First-principles data

Calculations on holes in AgB3O5 [Pna21] with r2SCAN + SOC (remark: The holes are so heavy that they may hop rather than move in bands, which the calculation assumes) yield a Seebeck coefficient at 900 K and a carrier concentration of 1e+18 cm⁻³ of 854 μV K⁻¹, a Seebeck coefficient at 900 K and a carrier concentration of 1e+19 cm⁻³ of 656 μV K⁻¹, a Seebeck coefficient at 900 K and a carrier concentration of 1e+20 cm⁻³ of 457 μV K⁻¹ and a Seebeck coefficient at 900 K and a carrier concentration of 1e+21 cm⁻³ of 258 μV K⁻¹.

Calculations on holes in magnesium monosulfide (MgS) [F-43m, No. 216] with r2SCAN + SOC yield a Seebeck coefficient at 900 K and a carrier concentration of 1e+18 cm⁻³ of 859 μV K⁻¹, a Seebeck coefficient at 900 K and a carrier concentration of 1e+19 cm⁻³ of 661 μV K⁻¹, a Seebeck coefficient at 900 K and a carrier concentration of 1e+20 cm⁻³ of 463 μV K⁻¹ and a Seebeck coefficient at 900 K and a carrier concentration of 1e+21 cm⁻³ of 269 μV K⁻¹.